We ran r2SCAN on intermetallic MgMnRh₂ in #123 and found that its hull distance is 0.0 meV/atom, its cohesive energy of the solid is 4.42 eV/atom, its electronic density of states at the Fermi level N(EF) is 0.55 per eV per atom, its Sommerfeld parameter γ from the bare DOS at EF is 5.16 mJ/(mol K²) and its theoretical density is 8.34 g cm⁻³.
We ran r2SCAN on Fe2BiO in I41/amd and found that its hull distance is 403 meV/atom, its cohesive energy of the solid is 3.93 eV/atom, its electronic density of states at the Fermi level N(EF) is 0.45 per eV per atom, its Sommerfeld parameter γ from the bare DOS at EF is 4.28 mJ/(mol K²), its theoretical density is 7.88 g cm⁻³ and its formation energy with SOC is -0.305 eV/atom.
When PdCuSi in P4/nmm is calculated with r2SCAN, the hull distance is 103 meV/atom, the cohesive energy of the solid is 4.49 eV/atom, the electronic density of states at the Fermi level N(EF) is 0.35 per eV per atom, the Sommerfeld parameter γ from the bare DOS at EF is 2.43 mJ/(mol K²) and the theoretical density is 8.22 g cm⁻³.
We ran r2SCAN on intermetallic Fe₃Co₄ in #139 and found that its hull distance is 0.0 meV/atom, its cohesive energy of the solid is 4.89 eV/atom, its electronic density of states at the Fermi level N(EF) is 0.37 per eV per atom, its Sommerfeld parameter γ from the bare DOS at EF is 6.02 mJ/(mol K²) and its theoretical density is 8.45 g cm⁻³.
We ran r2SCAN on intermetallic Sc₃NiPd₂Ga₃ in #189 and found that its hull distance is 0.0 meV/atom, its cohesive energy of the solid is 4.54 eV/atom, its electronic density of states at the Fermi level N(EF) is 0.87 per eV per atom, its Sommerfeld parameter γ from the bare DOS at EF is 18.54 mJ/(mol K²) and its theoretical density is 6.86 g cm⁻³.
We ran r2SCAN on intermetallic Ta₃V₈Al in #156 and found that its hull distance is 111 meV/atom, its cohesive energy of the solid is 5.47 eV/atom, its electronic density of states at the Fermi level N(EF) is 1.07 per eV per atom, its Sommerfeld parameter γ from the bare DOS at EF is 30.2 mJ/(mol K²), its theoretical density is 9.18 g cm⁻³ and its formation energy with SOC is -0.074 eV/atom.
When intermetallic Ni₄Pt₄Cu in #139 is calculated with r2SCAN, the hull distance is 79 meV/atom, the cohesive energy of the solid is 5.08 eV/atom, the electronic density of states at the Fermi level N(EF) is 0.94 per eV per atom, the Sommerfeld parameter γ from the bare DOS at EF is 19.89 mJ/(mol K²), the theoretical density is 15.22 g cm⁻³ and the formation energy with SOC is -0.050 eV/atom.
We ran r2SCAN on intermetallic ZnGa₃Al₄ in #53 and found that its hull distance is 81 meV/atom, its cohesive energy of the solid is 2.96 eV/atom, its electronic density of states at the Fermi level N(EF) is 0.36 per eV per atom, its Sommerfeld parameter γ from the bare DOS at EF is 6.88 mJ/(mol K²) and its theoretical density is 4.90 g cm⁻³.